Simulation summary

Ga4Sb3As (P-43m), holes | r2SCAN with spin–orbit coupling (remark: The undoped crystal's own electrons and holes change the coefficient by 10 μV/K or more up to 10¹⁹ per cm³ at 300 K, up to 10¹⁹ at 600 K and up to 10²⁰ at 900 K, and the second set's often at heavier doping and lower temperature too. Those values, of which some even have their sign reversed, hang on the overlap, and on giving electrons and holes the same relaxation time. r2SCAN can close a real gap. HSE06 gives these bands a gap of 0.27 eV) | Seebeck coefficient S at T = 600 K and doping concentration 1e+18 cm⁻³ -1 μV/K | Seebeck coefficient S at T = 600 K and doping concentration 1e+19 cm⁻³ 55 μV/K | Seebeck coefficient S at T = 600 K and doping concentration 1e+20 cm⁻³ 126 μV/K | Seebeck coefficient S at T = 600 K and doping concentration 1e+21 cm⁻³ 52 μV/K
Bi1 Cu1 S4 Sn1 (Imma, orthorhombic), conduction-band electrons | r2SCAN with spin–orbit coupling (remark: The undoped crystal's own electrons and holes change the coefficient by 10 μV/K or more up to 10¹⁹ per cm³ at 300 K, up to 10²⁰ at 600 K and up to 10²⁰ at 900 K, and the second set's often at heavier doping and lower temperature too. Those values hang on the overlap, and on giving electrons and holes the same relaxation time. r2SCAN can close a real gap. HSE06 gives these bands a gap of 0.29 eV) | Seebeck coefficient S at T = 600 K and doping concentration 1e+18 cm⁻³ -37 μV/K | Seebeck coefficient S at T = 600 K and doping concentration 1e+19 cm⁻³ -44 μV/K | Seebeck coefficient S at T = 600 K and doping concentration 1e+20 cm⁻³ -92 μV/K | Seebeck coefficient S at T = 600 K and doping concentration 1e+21 cm⁻³ -42 μV/K
S1 Se1 Sr2 (R3̄m, rhombohedral), hole carriers | r2SCAN with spin–orbit coupling | Seebeck coefficient S at T = 600 K and doping concentration 1e+18 cm⁻³ 610 μV/K | Seebeck coefficient S at T = 600 K and doping concentration 1e+19 cm⁻³ 414 μV/K | Seebeck coefficient S at T = 600 K and doping concentration 1e+20 cm⁻³ 230 μV/K | Seebeck coefficient S at T = 600 K and doping concentration 1e+21 cm⁻³ 95 μV/K
Al1 Be1 Cl1 Na4 O12 Si4 (I4̄, tetragonal), hole carriers | r2SCAN with spin–orbit coupling (remark: The holes are so heavy that they may hop rather than move in bands, which the calculation assumes) | Seebeck coefficient S at T = 600 K and doping concentration 1e+18 cm⁻³ 815 μV/K | Seebeck coefficient S at T = 600 K and doping concentration 1e+19 cm⁻³ 616 μV/K | Seebeck coefficient S at T = 600 K and doping concentration 1e+20 cm⁻³ 418 μV/K | Seebeck coefficient S at T = 600 K and doping concentration 1e+21 cm⁻³ 216 μV/K
O6 Sc2 Te1 (P321, trigonal), hole carriers | HSE06 with spin–orbit coupling (remark: The holes are so heavy that they may hop rather than move in bands, which the calculation assumes) | Seebeck coefficient S at T = 600 K and doping concentration 1e+18 cm⁻³ 831 μV/K | Seebeck coefficient S at T = 600 K and doping concentration 1e+19 cm⁻³ 633 μV/K | Seebeck coefficient S at T = 600 K and doping concentration 1e+20 cm⁻³ 435 μV/K | Seebeck coefficient S at T = 600 K and doping concentration 1e+21 cm⁻³ 239 μV/K
natisite-type Li₂TiSiO₅, hole carriers | r2SCAN with spin–orbit coupling | Seebeck coefficient S at T = 600 K and doping concentration 1e+18 cm⁻³ 657 μV/K | Seebeck coefficient S at T = 600 K and doping concentration 1e+19 cm⁻³ 460 μV/K | Seebeck coefficient S at T = 600 K and doping concentration 1e+20 cm⁻³ 267 μV/K | Seebeck coefficient S at T = 600 K and doping concentration 1e+21 cm⁻³ 114 μV/K
wollastonite (CaSiO3) (P-1), holes | HSE06 with spin–orbit coupling (remark: The holes are so heavy that they may hop rather than move in bands, which the calculation assumes) | Seebeck coefficient S at T = 600 K and doping concentration 1e+18 cm⁻³ 790 μV/K | Seebeck coefficient S at T = 600 K and doping concentration 1e+19 cm⁻³ 592 μV/K | Seebeck coefficient S at T = 600 K and doping concentration 1e+20 cm⁻³ 394 μV/K | Seebeck coefficient S at T = 600 K and doping concentration 1e+21 cm⁻³ 197 μV/K
Hf1 O12 Sr4 Ti3 (Cmmm, orthorhombic), conduction-band electrons | r2SCAN with spin–orbit coupling | Seebeck coefficient S at T = 600 K and doping concentration 1e+18 cm⁻³ -593 μV/K | Seebeck coefficient S at T = 600 K and doping concentration 1e+19 cm⁻³ -395 μV/K | Seebeck coefficient S at T = 600 K and doping concentration 1e+20 cm⁻³ -199 μV/K | Seebeck coefficient S at T = 600 K and doping concentration 1e+21 cm⁻³ -77 μV/K
Al1 Na1 Si1 (P4/nmm, tetragonal), conduction-band electrons | HSE06 with spin–orbit coupling | Seebeck coefficient S at T = 600 K and doping concentration 1e+18 cm⁻³ 53 μV/K | Seebeck coefficient S at T = 600 K and doping concentration 1e+19 cm⁻³ 52 μV/K | Seebeck coefficient S at T = 600 K and doping concentration 1e+20 cm⁻³ 43 μV/K | Seebeck coefficient S at T = 600 K and doping concentration 1e+21 cm⁻³ -41 μV/K
Cd1 Se2 Zn1 (I4̄2d, tetragonal), hole carriers | r2SCAN with spin–orbit coupling | Seebeck coefficient S at T = 600 K and doping concentration 1e+18 cm⁻³ 608 μV/K | Seebeck coefficient S at T = 600 K and doping concentration 1e+19 cm⁻³ 411 μV/K | Seebeck coefficient S at T = 600 K and doping concentration 1e+20 cm⁻³ 224 μV/K | Seebeck coefficient S at T = 600 K and doping concentration 1e+21 cm⁻³ 93 μV/K
Ge1 Te4 Zr1 (Cmc2₁, orthorhombic), hole carriers | HSE06 with spin–orbit coupling | Seebeck coefficient S at T = 600 K and doping concentration 1e+18 cm⁻³ 481 μV/K | Seebeck coefficient S at T = 600 K and doping concentration 1e+19 cm⁻³ 301 μV/K | Seebeck coefficient S at T = 600 K and doping concentration 1e+20 cm⁻³ 151 μV/K | Seebeck coefficient S at T = 600 K and doping concentration 1e+21 cm⁻³ 58 μV/K
B6 In4 O15 (R3, rhombohedral), conduction-band electrons | r2SCAN with spin–orbit coupling | Seebeck coefficient S at T = 600 K and doping concentration 1e+18 cm⁻³ -506 μV/K | Seebeck coefficient S at T = 600 K and doping concentration 1e+19 cm⁻³ -310 μV/K | Seebeck coefficient S at T = 600 K and doping concentration 1e+20 cm⁻³ -133 μV/K